At the r2SCAN+rVV10 level, LaCu2 intermetallic [P6/mmm, no. 191] shows a unit cell volume of 60.84 Å³ and a number of formula units Z of 1.

According to r2SCAN+U+rVV10, CuFe(CO3)2 [P-1] has a unit-cell volume (Z = 2) of 188.6 Å³.

At the DFT (PBEsol) level, the lanthanum yttrium nitride La3YN4 [Pm-3m, no. 221] shows a unit cell volume (8 atoms) of 137.3 Å³.

According to DFT-LDA, MgGa3 intermetallic [Pm-3m, no. 221] has a volume of the conventional unit cell of 68.69 Å³ and a number of formula units Z of 1.

At the r2SCAN meta-GGA level, HfTa2N2 [P63/mmc] shows a conventional cell volume (10 atoms) of 126.4 Å³.

According to PBE+D3(BJ), Sn2S3Se [P3m1] has a volume of the conventional unit cell of 133.8 Å³ and a number of formula units Z of 1.

At the HSE06 hybrid DFT level, the rubidium antimonide RbSb [P2_12_12_1, no. 19] shows a conventional cell volume of 701.3 Å³ and a number of atoms in the cell of 16.

At the r2SCAN+D3(BJ) level, V3Te4Se2 [Cm] shows a unit cell volume (Z = 2) of 411.3 Å³.